## TiTa7Fe4Ir6Sn8 (space group R3m)
r²SCAN+DMFT at 600 K with a fixed double counting results
DMFT magnetic-ion character of the band-edge states (lesser of the two edge values, 0 if there is no gap or a broad band defines it): 0.00 %

## Co10SnB3 (space group Fm-3m)
PBEsol+DMFT at 600 K with a fixed double counting results
DMFT magnetic-ion character of the band-edge states (lesser of the two edge values, 0 if there is no gap or a broad band defines it): 0.00 %
mean long-time local moment on cobalt in dynamical mean-field theory: 0.49 μB